DFT results

Formula; Symmetry; Case; Method; AMSET hole mobility along the second-best axis at 300 K [cm² V⁻¹ s⁻¹]; POP share of the total hole scattering rate at 300 K (pure crystal) [%]; Polar optical phonon scattering rate of holes in the pure crystal at 300 K [per ps]; Hole mobility at p = 10¹⁹ cm⁻³ and 300 K (AMSET) [cm² V⁻¹ s⁻¹]; Electrical conductivity σ computed with AMSET for 10¹⁹ cm⁻³ hole doping at 300 K [S/cm]; p-type PF_max (AMSET, best axis, 300 K) [μW/(cm K²)]
BeCdS₂; Pna2₁, No. 33; temperature: 300, carriers: holes, doping: 19; DFT-r2SCAN; 14; 95; 86.6; 17; 27; 22.0